PBEsol gives tetragonal La3Cu4P4O2 (#139) a volume of the unit cell of 423.5 Å³, a number of atoms in the cell of 26 and a volume per atom of 16.29 Å³. MACE-MPA-0 (machine-learned potential) predicts that trigonal Zn3STe2 (#156) has a volume of the unit cell (12 atoms) of 319.4 Å³. PBEsol gives D022 VPt3 (#139) a volume of the unit cell of 115.5 Å³ and a number of atoms in the cell of 8. LDA gives trigonal PtOS (#156) a volume of the unit cell of 39.95 Å³ and a number of atoms in the cell of 3. WC predicts that tetragonal SrFeO2 (#123) has a volume of the unit cell of 51.94 Å³ and a number of atoms in the cell of 4. r²SCAN+D3(BJ) predicts that orthorhombic Y2GaSi2 (#71) has a volume of the unit cell of 200.9 Å³ and a number of atoms in the cell of 10. r²SCAN+U+rVV10 predicts that trigonal CsInVBr6 (#149) has a volume of the unit cell of 330.8 Å³, a number of formula units Z of 1 and a volume per atom of 36.75 Å³. r²SCAN gives tetragonal Sr2RhGa7 (#115) a volume of the unit cell of 202.3 Å³ and a number of atoms in the cell of 10. PBEsol gives trigonal MgCd2Se3 (#164) a volume of the unit cell of 130.3 Å³ and a number of formula units Z of 1. PBEsol gives RbK2Br3 (P-3m1) a volume of the unit cell of 220.9 Å³ and a number of formula units Z of 1. PBEsol predicts that Sc5Al2P7 (C2/m) has a volume of the unit cell of 493.8 Å³ and a number of formula units Z of 2. r²SCAN gives PbSe (P63/mmc) a volume of the unit cell (Z = 2) of 119.5 Å³. HSE06 gives LiAl2TaO6 (R-3) a volume of the unit cell (hexagonal axes) of 304.3 Å³ and a number of atoms in the cell of 30. LDA predicts that trigonal HfZrSe2Te2 (#164) has a volume of the unit cell of 152.5 Å³, a number of atoms in the cell of 6 and a volume per atom of 25.42 Å³. LDA predicts that cubic IrGa2 (#225) has a volume of the unit cell (12 atoms) of 196.5 Å³. PET-MAD-S 1.6+D3(BJ) (machine-learned potential) gives monoclinic In2Ga3P5 (#5) a volume of the unit cell of 438.9 Å³ and a number of atoms in the cell of 20. PET-OMat-S (machine-learned potential) gives LiMg7 (P-6m2) a volume of the unit cell of 177.3 Å³, a number of atoms in the cell of 8 and a volume per atom of 22.16 Å³. r²SCAN+D3(BJ) gives tetragonal Fr2NaBiH2F4 (#139) a volume of the unit cell of 390.8 Å³ and a number of formula units Z of 2. PBEsol predicts that monoclinic Ga2AlSbAs2 (#5) has a volume of the unit cell of 591.0 Å³, a number of formula units Z of 4 and a volume per atom of 24.62 Å³. N12 predicts that AgCd2InS4 (Cm) has a volume of the unit cell of 391.6 Å³, a number of atoms in the cell of 16 and a volume per atom of 24.48 Å³. r²SCAN+rVV10 predicts that rhombohedral La2AsTe (#166) has a volume of the unit cell (hexagonal axes) of 378.1 Å³, a number of atoms in the cell of 12 and a volume per atom of 31.51 Å³. r²SCAN+D3(BJ) gives monoclinic As2Te3 (#12) a volume of the unit cell (Z = 2) of 283.9 Å³. PBE+D3(BJ) predicts that trigonal TaNBr (#156) has a volume of the unit cell of 205.6 Å³, a number of formula units Z of 4 and a volume per atom of 17.14 Å³. r²SCAN gives trigonal TiO2 (#152) a volume of the unit cell (Z = 3) of 161.6 Å³.